{"formula": "3R-NbSe2", "sg": "R3m", "case": "+1% biaxial strain in the (0001) plane", "xc": "HSE06+D3(BJ)", "remark": "without LO-TO splitting", "top zone-centre optical mode [1/cm]": 303}
{"formula": "BiSnAu", "sg": "#216", "xc": "r2SCAN", "remark": "without LO-TO splitting", "top zone-centre optical mode [1/cm]": 88}
{"formula": "VFe4AlSi2", "sg": "R-3m", "xc": "r2SCAN", "remark": "without LO-TO splitting", "top zone-centre optical mode [1/cm]": 397}
{"formula": "PtHfSi", "sg": "#216", "xc": "r2SCAN", "remark": "without LO-TO splitting", "top zone-centre optical mode [1/cm]": 262}
{"formula": "GaCdSiN3", "sg": "#9", "xc": "MACE-MPA-0 (machine-learned potential)", "remark": "without LO-TO splitting", "top zone-centre optical mode [1/cm]": 799}
{"formula": "Ga2Au2ScSr", "sg": "#164", "case": "constrained to the SrYAu2Ga2 lattice", "xc": "r2SCAN", "remark": "without LO-TO splitting", "top zone-centre optical mode [1/cm]": 200}
{"formula": "PbSrO3", "sg": "#221", "xc": "MACE-MPA-0 (machine-learned potential)", "remark": "without LO-TO splitting", "top zone-centre optical mode [1/cm]": 609}
{"formula": "SrSnS2", "sg": "Pmc21", "xc": "PET-OMAD-S (machine-learned potential)", "remark": "without LO-TO splitting", "top zone-centre optical mode [1/cm]": 253}
{"formula": "AlAuTi", "sg": "#216", "xc": "EAM (force field)", "remark": "without LO-TO splitting", "top zone-centre optical mode [1/cm]": 191}
{"formula": "Ca2SrBaS4", "sg": "#74", "xc": "r2SCAN+rVV10", "remark": "without LO-TO splitting", "top zone-centre optical mode [1/cm]": 268}
{"formula": "CaCu3Ga2Ta2O12", "sg": "Pn-3", "xc": "r2SCAN", "remark": "without LO-TO splitting", "top zone-centre optical mode [1/cm]": 794}
{"formula": "MnCa2O4", "sg": "#139", "xc": "r2SCAN+U", "remark": "without LO-TO splitting", "top zone-centre optical mode [1/cm]": 634}
{"formula": "NbTaLu2Se8", "sg": "#5", "xc": "r2SCAN", "remark": "without LO-TO splitting", "top zone-centre optical mode [1/cm]": 279}
{"formula": "CdRbAsF6", "sg": "#149", "xc": "PBEsol", "remark": "without LO-TO splitting", "top zone-centre optical mode [1/cm]": 437}
{"formula": "Cr6C5", "sg": "#12", "xc": "PBEsol", "remark": "without LO-TO splitting", "top zone-centre optical mode [1/cm]": 901}
{"formula": "LaCo2Al2B", "sg": "P4/mmm", "xc": "r2SCAN", "remark": "without LO-TO splitting", "top zone-centre optical mode [1/cm]": 539}
{"formula": "AgLuMg2", "sg": "#216", "xc": "optB86b-vdW", "remark": "without LO-TO splitting", "top zone-centre optical mode [1/cm]": 252}
{"formula": "ZnYF5", "sg": "#15", "xc": "r2SCAN", "remark": "without LO-TO splitting", "top zone-centre optical mode [1/cm]": 555}
{"formula": "Ba10CaLa", "sg": "I4/mmm", "xc": "MACE-MPA-0 (machine-learned potential)", "remark": "without LO-TO splitting", "top zone-centre optical mode [1/cm]": 107}
{"formula": "Al2In4Sb3As3", "sg": "#115", "xc": "GAM", "remark": "without LO-TO splitting", "top zone-centre optical mode [1/cm]": 307}
{"formula": "Sc4As3P", "sg": "#221", "xc": "r2SCAN", "remark": "without LO-TO splitting", "top zone-centre optical mode [1/cm]": 264}
{"formula": "Fr3CsPt2H4", "sg": "Amm2", "xc": "r2SCAN", "remark": "without LO-TO splitting", "top zone-centre optical mode [1/cm]": 1983}
{"formula": "AlV", "sg": "#11", "xc": "r2SCAN", "remark": "without LO-TO splitting", "top zone-centre optical mode [1/cm]": 394}
{"formula": "In5P2Sb3", "sg": "Immm", "xc": "PBEsol", "remark": "without LO-TO splitting", "top zone-centre optical mode [1/cm]": 224}
{"formula": "Cd3Mg2SSe4", "sg": "#160", "xc": "PET-MAD-S 1.6 (machine-learned potential)", "remark": "without LO-TO splitting", "top zone-centre optical mode [1/cm]": 337}
{"formula": "Zn3BN3", "sg": "P4/mmm", "xc": "MACE-MPA-0 (machine-learned potential)", "remark": "without LO-TO splitting", "top zone-centre optical mode [1/cm]": 1712}
{"formula": "Hf3Rh", "sg": "Fm-3m", "case": "on the lattice of Nb3Rh", "xc": "HISS", "remark": "without LO-TO splitting", "top zone-centre optical mode [1/cm]": 188}
{"formula": "RuOF3", "sg": "#19", "xc": "r2SCAN", "remark": "without LO-TO splitting", "top zone-centre optical mode [1/cm]": 855}
{"formula": "alpha-BeCl2", "sg": "Ibam", "xc": "r2SCAN+rVV10", "remark": "without LO-TO splitting", "top zone-centre optical mode [1/cm]": 694}
{"formula": "In2BNP2", "sg": "#8", "case": "uniaxial [001] strain of -2.25%, laterally clamped", "xc": "PBEsol", "remark": "without LO-TO splitting", "top zone-centre optical mode [1/cm]": 954}
{"formula": "BaCuCO3F2", "sg": "#176", "xc": "r2SCAN", "remark": "without LO-TO splitting", "top zone-centre optical mode [1/cm]": 1424}
{"formula": "Sn2Cu2AuAg3", "sg": "#38", "xc": "PBEsol", "remark": "without LO-TO splitting", "top zone-centre optical mode [1/cm]": 178}